Calculated properties

| compound | symmetry | functional | result |
|---|---|---|---|
| Ru₃YSrSi₃ | P4/nmm | r²SCAN | unit-cell volume 300.5 Å³; number of formula units Z 2 |
| MnZrS3 | P21/m | PBEsol | unit-cell volume 178.2 Å³; number of atoms in the cell 10 |
| PdNiCo₁₀Mn₈ | I4/mmm | PBEsol | unit-cell volume (40 atoms) 446.2 Å³; volume per atom 11.15 Å³ |
| W₃TaB₄ | Pm | r²SCAN | unit-cell volume (8 atoms) 84.32 Å³ |
| scheelite scandium orthovanadate | - | HISS | unit-cell volume 246.2 Å³; number of atoms in the cell 24 |
| Re₂Ni₁₀O₁₇ | P3̄ | r2SCAN+U | unit-cell volume (29 atoms) 332.3 Å³; volume per atom 11.46 Å³ |
| IrFeHfSc | F4̄3m | r²SCAN | unit-cell volume 260.0 Å³; number of atoms in the cell 16; volume per atom 16.25 Å³ |
| RbNa3SnO3 | C2 | r²SCAN | unit-cell volume 665.6 Å³; number of formula units Z 4 |
| Mg₂HgSe₃ | P3̄m1 | PBE | unit-cell volume (Z = 1) 133.5 Å³ |
| FeRuP₄ | P2/m | PBEsol+U | unit-cell volume 79.74 Å³; number of formula units Z 1 |
| SnCd₄Se₅ | I4/mmm | r2SCAN+SOC | unit-cell volume 475.0 Å³; number of atoms in the cell 20 |
| MnAgK₂F₆ | Fm3̄m | PBEsol | unit-cell volume (Z = 4) 611.7 Å³; volume per atom 15.29 Å³ |